{"compound": "Ca₅FeO₆", "space_group": "No. 12", "method": "r2SCAN+U", "rms displacement at 298 K (Ca, a) [Å]": 0.070, "rms displacement at 298 K (Ca, b) [Å]": 0.071, "rms displacement at 298 K (Ca, c) [Å]": 0.070, "rms displacement at 298 K (Fe, a) [Å]": 0.082, "rms displacement at 298 K (Fe, b) [Å]": 0.091, "rms displacement at 298 K (Fe, c) [Å]": 0.081}
{"compound": "Ba₄BiAsO", "space_group": "No. 107", "method": "r2SCAN+rVV10 and r2SCAN", "mean longitudinal polar phonon [meV]": 19}